Simulation summary

1. monoclinic PtTcCl6 [C2/m]: r2SCAN+rVV10 unit cell volume 383.7 Å³, number of atoms in the cell 16
2. WPt3 [P-6m2]: r²SCAN unit cell volume (Z = 1) 61.68 Å³
3. CuPt-ordered In2PAs [R3m]: PET-MAD-S 1.6 (machine-learned potential) unit cell volume (hexagonal axes) 324.5 Å³, number of formula units Z 3, volume per atom 27.04 Å³
4. monoclinic LiAu2RhO4 [P2/m]: r²SCAN unit cell volume (8 atoms) 95.28 Å³, volume per atom 11.91 Å³
5. tetragonal Ir8Li3ZnGe4 [I4/mmm]: MACE-MPA-0 (machine-learned potential) unit cell volume 427.2 Å³, number of formula units Z 2
6. hexagonal FeNiP [P-62m]: HSE06 (remark: doubtful) volume of the conventional unit cell 106.6 Å³, number of atoms in the cell 9
7. orthorhombic In3AlSbN3 [Pmm2]: PBE conventional cell volume 148.4 Å³, number of formula units Z 1
8. monoclinic FrK2I2Br [Cm]: PET-MAD-S 1.6 (machine-learned potential) unit-cell volume (Z = 4) 1130 Å³
9. rhombohedral CuCrF6 [R-3]: r²SCAN volume of the conventional unit cell (hexagonal axes) 265.9 Å³, number of atoms in the cell 24
10. monoclinic Na4Au2I5Cl [C2/m]: PBEsol unit cell volume 714.9 Å³, number of atoms in the cell 24
11. Ag2Cu4AsPS8 [Pm]: r²SCAN unit cell volume (Z = 1) 303.5 Å³, volume per atom 18.97 Å³
12. Ta3WSi2 [Fmm2]: r2SCAN+SOC unit cell volume 374.2 Å³, number of formula units Z 4
13. stranskiite (CuZn2(AsO4)2): HSE06 volume of the unit cell 159.0 Å³, number of formula units Z 1
14. orthorhombic PdNb2S5 [Cmcm]: r2SCAN+rVV10 cell volume 660.5 Å³, number of formula units Z 4, volume per atom 20.64 Å³
15. ZrTiO4 [P21212]: PBE volume of the conventional unit cell 139.5 Å³, number of atoms in the cell 12
16. Au2ZnSiSe2S2 [C2]: MACE-MPA-0 (machine-learned potential) (remark: doubtful: it relaxed to a cell whose proportions differ from the given one's by over 8%) volume of the unit cell (Z = 2) 376.5 Å³, volume per atom 23.53 Å³